Calculated properties

* Sc3Ni (space group Pnma, no. 62): DFT (r2SCAN) imaginary part of the dielectric constant due to interband transitions at 0.5 eV 41, imaginary part of the dielectric constant due to interband transitions at 0.75 eV 30, imaginary part of the dielectric constant due to interband transitions at 1 eV 28, imaginary part of the dielectric constant due to interband transitions at 1.25 eV 28, imaginary part of the dielectric constant due to interband transitions at 1.5 eV 25, imaginary part of the dielectric constant due to interband transitions at 2 eV 19
* Mg2Ag5In5 (space group Pmmm, no. 47): DFT (r2SCAN) imaginary part of the dielectric constant due to interband transitions at 3 eV 6.0, imaginary part of the dielectric constant due to interband transitions at 5 eV 1.8
* CoNi2Be3 (space group Cmmm, no. 65): DFT (r2SCAN) imaginary part of the dielectric constant due to interband transitions at 0.5 eV 26, imaginary part of the dielectric constant due to interband transitions at 0.75 eV 28, imaginary part of the dielectric constant due to interband transitions at 1 eV 31, imaginary part of the dielectric constant due to interband transitions at 1.25 eV 30, imaginary part of the dielectric constant due to interband transitions at 1.5 eV 26, imaginary part of the dielectric constant due to interband transitions at 2 eV 21
* Hf2Pt3Cu (space group P4mm, no. 99): DFT (r2SCAN) imaginary part of the dielectric constant due to interband transitions at 3 eV 15, imaginary part of the dielectric constant due to interband transitions at 5 eV 16
* InSb3 (space group Cmcm, no. 63): r2SCAN+rVV10 imaginary part of the dielectric constant due to interband transitions at 0.5 eV 55, imaginary part of the dielectric constant due to interband transitions at 0.75 eV 36, imaginary part of the dielectric constant due to interband transitions at 1 eV 35, imaginary part of the dielectric constant due to interband transitions at 1.25 eV 38, imaginary part of the dielectric constant due to interband transitions at 1.5 eV 45, imaginary part of the dielectric constant due to interband transitions at 2 eV 33
* LaPt2In (space group P63/mmc, no. 194): DFT (r2SCAN) imaginary part of the dielectric constant due to interband transitions at 3 eV 11, imaginary part of the dielectric constant due to interband transitions at 5 eV 8.6
* Ba2Au4In3Bi (space group P-4m2): DFT (r2SCAN) imaginary part of the dielectric constant due to interband transitions at 0.5 eV 108, imaginary part of the dielectric constant due to interband transitions at 0.75 eV 53, imaginary part of the dielectric constant due to interband transitions at 1 eV 38, imaginary part of the dielectric constant due to interband transitions at 1.25 eV 29, imaginary part of the dielectric constant due to interband transitions at 1.5 eV 24, imaginary part of the dielectric constant due to interband transitions at 2 eV 16
* Mg3Au (space group P63cm): DFT (r2SCAN) imaginary part of the dielectric constant due to interband transitions at 0.5 eV 53, imaginary part of the dielectric constant due to interband transitions at 0.75 eV 35, imaginary part of the dielectric constant due to interband transitions at 1 eV 31, imaginary part of the dielectric constant due to interband transitions at 1.25 eV 33, imaginary part of the dielectric constant due to interband transitions at 1.5 eV 37, imaginary part of the dielectric constant due to interband transitions at 2 eV 22
* NbMoS3 (space group P21/m): DFT (r2SCAN) imaginary part of the dielectric constant due to interband transitions at 0.5 eV 17, imaginary part of the dielectric constant due to interband transitions at 0.75 eV 18, imaginary part of the dielectric constant due to interband transitions at 1 eV 12, imaginary part of the dielectric constant due to interband transitions at 1.25 eV 8.2, imaginary part of the dielectric constant due to interband transitions at 1.5 eV 11, imaginary part of the dielectric constant due to interband transitions at 2 eV 11
* LaO (lanthanum monoxide) (space group P63/m, no. 176): r2SCAN+rVV10 imaginary part of the dielectric constant due to interband transitions at 3 eV 2.0, imaginary part of the dielectric constant due to interband transitions at 5 eV 1.1
* SrNbV2O8 (space group P-3m1): r2SCAN+U imaginary part of the dielectric constant due to interband transitions at 0.5 eV 6.7, imaginary part of the dielectric constant due to interband transitions at 0.75 eV 7.2, imaginary part of the dielectric constant due to interband transitions at 1 eV 4.6, imaginary part of the dielectric constant due to interband transitions at 1.25 eV 1.2, imaginary part of the dielectric constant due to interband transitions at 1.5 eV 0.40, imaginary part of the dielectric constant due to interband transitions at 2 eV 0.13
* BaPt2Ga5 (space group Immm, no. 71): DFT (r2SCAN) imaginary part of the dielectric constant due to interband transitions at 3 eV 11, imaginary part of the dielectric constant due to interband transitions at 5 eV 7.3